DFT results

With revPBE, we obtain for Ce3Ga3Ge2O10S3 in P-62c a unit cell volume of 694.3 Å³, a number of atoms in the cell of 42 and a volume per atom of 16.53 Å³.

With HSE06, we obtain for Hg2MgSe2Te in No. 119 a unit cell volume of 362.7 Å³, a number of atoms in the cell of 12 and a volume per atom of 30.22 Å³.

With LDA, we obtain for Ge2Sc2Te5 in No. 160 a unit cell volume (hexagonal axes) of 734.8 Å³ and a number of atoms in the cell of 27.

Calculations on InBP2 in No. 160 with PET-MAD-S 1.6 (machine-learned potential) yield a unit cell volume (hexagonal axes, Z = 3) of 218.0 Å³.

Calculations on SrAc2S2H4 in No. 139 with r2SCAN yield a unit cell volume of 345.3 Å³ and a number of formula units Z of 2.

With PBE0, we obtain for green phase BaSm2CuO5 a unit cell volume of 519.1 Å³ and a number of atoms in the cell of 36.

Calculations on InSb in No. 123 with MACE-MPA-0 (machine-learned potential) yield a unit cell volume of 56.01 Å³, a number of formula units Z of 1 and a volume per atom of 28.00 Å³.

With PET-MAD-S 1.6 (machine-learned potential), we obtain for PbGe2SSe2 in No. 156 a unit cell volume (12 atoms) of 295.2 Å³.

With PBEsol, we obtain for BeSnPSb in No. 9 a unit cell volume of 370.6 Å³ and a number of formula units Z of 4.

Calculations on Zr6CuZn in No. 200 with SevenNet-0 (machine-learned potential) yield a unit cell volume (Z = 1) of 165.6 Å³.

Calculations on FeCrO2(OH)2 in No. 14 with r2SCAN+rVV10 yield a unit cell volume of 125.3 Å³ and a number of atoms in the cell of 16.

With r2SCAN, we obtain for Cs3BP2 in No. 15 a unit cell volume (Z = 4) of 895.4 Å³.